crystal	symmetry	functional	result
Ag₂POF₅	Imm2	r²SCAN	unit cell volume (18 atoms) 283.3 Å³; volume per atom 15.74 Å³
NaMnTiO₄	Pnma	PBE+U	unit cell volume (Z = 4) 317.8 Å³
La₁₂Ni₂₃Rh₃₆Cu	P-6m2	r²SCAN	unit cell volume 1153 Å³; number of formula units Z 1; volume per atom 16.01 Å³
α-YSF	P4/nmm	PBEsol	unit cell volume 94.51 Å³; number of formula units Z 2
HfLi₂Au₂Hg	Cm	r²SCAN	unit cell volume (Z = 2) 214.9 Å³
AuSnSb	P3m1	HSE12s	unit cell volume (3 atoms) 74.45 Å³; volume per atom 24.82 Å³
Y₂Zr₂O₇	C2/m	PBEsol	unit cell volume 354.1 Å³; number of formula units Z 2
NaCl-type AgI	-	r2SCAN+D3(BJ)	unit cell volume 223.5 Å³; number of atoms in the cell 8
LaIn2	Fd-3m	PET-OMat-S (machine-learned potential)	unit cell volume 668.6 Å³; number of atoms in the cell 24
Ni2AgCuSn4	P2/m	PBEsol	unit cell volume (Z = 1) 147.3 Å³
TaCo₂Al	Fm-3m	WC	unit cell volume 206.0 Å³; number of formula units Z 4; volume per atom 12.88 Å³
Mg₃ZnO₄	P4/mmm	MACE-MPA-0+D3(BJ) (machine-learned potential)	unit cell volume 76.06 Å³; number of formula units Z 1